Calculated properties

Calculations on CuSnAsS4 [Imma, No. 74] with r²SCAN with spin–orbit coupling (remark: The undoped crystal's own electrons and holes change the coefficient by 10 μV/K or more up to 10¹⁸ per cm³ at 300 K, up to 10¹⁹ at 600 K and up to 10²⁰ at 900 K, and the second set's often at heavier doping and lower temperature too. Those values, of which some even have their sign reversed, hang on the gap, and on giving electrons and holes the same relaxation time. r2SCAN usually makes a gap too narrow. HSE06 gives these bands a gap of 0.66 eV) yield a ni at 300 K of 8.8e+16 cm⁻³, a ni at 600 K of 5.8e+18 cm⁻³ and a ni at 900 K of 3.1e+19 cm⁻³. Calculations on Ir2In3 [P-3m1] with DFT (r2SCAN) yield an average Bader volume of Ir of 22.3 Å^3 and an average Bader volume of In of 17.5 Å^3. With DFT (r2SCAN), we obtain for BiAlRhO6 [P-31c, No. 163] a Pugh ratio (K/G) of 1.59, a longitudinal elastic wave velocity (vl) of 6.16 km s⁻¹, a shear wave velocity of 3.60 km s⁻¹, a Debye sound velocity vD of 4.00 km s⁻¹, a Debye temperature of 535 K and a κph,min of 1.5 W m-1 K-1. With DFT (r2SCAN), we obtain for Rh2Ir3Cu [C2/c, No. 15] a C_abs/V of a small sphere in water (400–700 nm) of 7.9 μm²/μm³ and a C_abs/V of a small sphere in water (700–1350 nm) of 1.6 μm²/μm³. Calculations on CB electrons in Sr2MgP2 [Cmc21, No. 36] with r²SCAN with spin–orbit coupling yield a peak relaxation-time-normalized power factor at 300 K with S at least 100 μV K⁻¹ in absolute value of 3.7 ×10¹⁰ W/(m K² s) and a peak relaxation-time-normalized power factor at 600 K with S at least 100 μV K⁻¹ in absolute value of 15 ×10¹⁰ W/(m K² s). With r²SCAN+rVV10, we obtain for a two-layer FeNiTe4 slab an interlayer normal stiffness of 99.1 GPa/nm, a shear stiffness Ks of 22.6 GPa/nm and a vdW gap between facing atomic planes of 2.82 Å. Calculations on Nb5NiRu6 [Immm, No. 71] with DFT (r2SCAN) yield a N(EF) of 0.68 per eV per atom. Calculations on Ag3Rh3Ir6Al4 [Cm] with DFT (PBEsol) (remark: without LO-TO splitting) yield a top zone-centre optical mode of 359 cm⁻¹. With r²SCAN+rVV10, we obtain for C8H20Cu4N2O18P4 [P-1, No. 2] a N 2p electron count per atom (filled states) of 3.2, an occupied N 2p band center relative to the valence band maximum of -5.42 eV, a H 1s electron count per atom (filled states) of 0.5, an occupied H 1s band center relative to the valence band maximum of -6.51 eV, a Cu 3d electron count per atom (filled states) of 9.2 and an occupied Cu 3d band center relative to the valence band maximum of -2.11 eV. Calculations on CoPt [C2/m, No. 12] with DFT (r2SCAN) yield a worst-axis resistivity scaling figure of merit ρ0 × λ of 10.8 ×10⁻¹⁶ Ω m² and a current spin polarization of 50 %. With PBEsol+DMFT, we obtain for Mg23MnB8N24 [I4mm, No. 107] a largest screened d-shell local moment in the paramagnetic phase of 4.687 Bohr magnetons and a largest instantaneous d-electron local moment of 4.722 Bohr magnetons. With r²SCAN+rVV10, we obtain for Hg3Mo8Se16 [R-3m, No. 166] a magnetization M of 0.00 μ_B/atom.